SnGa2CdAs4 (I-42m, no. 121)
functional: r²SCAN+rVV10
volume: 25.1 Å³ per atom

BaTe3 (P-421m)
functional: r2SCAN
volume: 36.2 Å³ per atom

AlInCuLiTe4 (I-4, no. 82)
functional: HSE12
volume: 30.0 Å³ per atom

Sn2Sc2Ca2O (I4/mmm, no. 139)
functional: r2SCAN
volume: 23.1 Å³ per atom